copper aluminate spinel
functional: PBE
cell volume V (56 atoms): 544.9 Å³

HfTiSSe3 (space group Pm)
functional: r2SCAN+D3(BJ)
volume of the conventional unit cell: 136.8 Å³
number of atoms in the cell: 6

TaIrB<sub>2</sub> (space group P-6m2)
functional: PBEsol
unit cell volume (4 atoms): 45.68 Å³

HfZrBr<sub>7</sub>Cl (space group P1)
functional: PBE+D3(BJ)
cell volume (10 atoms): 317.5 Å³
volume per atom: 31.75 Å³